HSE06 run on In₃MoO₇ (P2₁) finished: largest absolute integrated magnetization in any Mo atomic sphere = 0.46 Bohr magnetons
r²SCAN+rVV10 run on Pb3O2(SO3) (Cmc21) finished: electric field gradient (EFG) Vzz at sulfur nuclei = -19.7 ×10²¹ V/m², η of the EFG at S = 0.06, S quadrupolar coupling magnitude = 33.1 MHz, highest pure quadrupole resonance frequency of sulfur = 16.6 MHz
r²SCAN+rVV10 run on CaPbSe₂ (P4/mmm) finished: ⟨V_Bader⟩(Ca) = 14.5 Å^3, ⟨V_Bader⟩(Pb) = 24.6 Å^3, ⟨V_Bader⟩(Se) = 35.6 Å^3
r2SCAN run on Ta₄Zn₂C₃ (P3̄m1) finished: crystal density = 12.53 g cm⁻³, energy above the lowest-energy combination of other phases = 75 meV/atom, E_coh per atom = 6.88 eV/atom, total density of states (TDOS) at EF = 0.21 per eV per atom
r2SCAN run on La₅Pb₄ (Pnma) finished: closest Pb–Pb contact distance = 3.18 Å, NN La–Pb separation = 3.28 Å
r²SCAN+U shifted to the HSE06 gap run on Ba₇Mn(BO₃)₆ (R3̄) finished: photon energy hν at the 1 per micron onset of direct absorption = 3.02 eV, computed excess of the optical onset over the energy gap = 0.00 eV, photon energy hν at the 10 per micron onset of direct absorption = 3.03 eV, 589 nm absorption coefficient due to k-conserving transitions = 0.00 per μm, ideal solar conversion efficiency of a 0.5 micron thick PV cell without phonon-assisted absorption = 4.2 %
r2SCAN run on Al₂SiSe (I4̄2d) finished: root-mean-square displacement of Al along one axis at 0 K = 0.056 Å, root-mean-square displacement of Si along one axis at 0 K = 0.053 Å, root-mean-square displacement of Se along one axis at 0 K = 0.042 Å
r2SCAN run on La₅In₃Br (P6₃/mcm) finished: crystal density = 6.38 g cm⁻³
r²SCAN+U+rVV10 run on RbPbCo₂Cl₈ (R3̄) finished: mean atoms-in-molecules (AIM) charge on Rb = 0.89 e, mean atoms-in-molecules (AIM) charge on Pb = 1.43 e, mean atoms-in-molecules (AIM) charge on Co = 1.25 e, mean atoms-in-molecules (AIM) charge on Cl = -0.60 e
r2SCAN run on Ag₄In₃Sn₂ (C2/m) finished: elastic stiffness constant C11 = 68.5 GPa, elastic stiffness constant C12 = 48.1 GPa, elastic stiffness constant C13 = 48.9 GPa, elastic stiffness constant C22 = 82.1 GPa, elastic stiffness constant C23 = 56.5 GPa, elastic stiffness constant C33 = 75.6 GPa
HSE06 run on GeAs4Se7 (P-3m1), (0001) surface, ending in Se over As, Se and Ge, from the bulk band edges finished: valence band maximum below the vacuum level = 5.27 eV
HSE06 run on PtGa8O8 (Fm-3m) finished: computed band gap = 2.89 eV